Calculated properties

Crystal & Symmetry & Method & Result \\
\hline
W$_{3}$Tc & Fm$\bar{3}$m, no. 225 & r2SCAN meta-GGA & cell volume (Z = 4) 248.3 Å³ \\
NiCu & Pm$\bar{3}$m, no. 221 & HISS & cell volume 23.12 Å³; number of atoms in the cell 2 \\
NiI$_{3}$ & P321, no. 150 & DFT (PBEsol) & cell volume 354.0 Å³; number of atoms in the cell 12 \\
IrCoNiAl & F$\bar{4}$3m, no. 216 & DFT (PBE) & cell volume 200.4 Å³; number of atoms in the cell 16 \\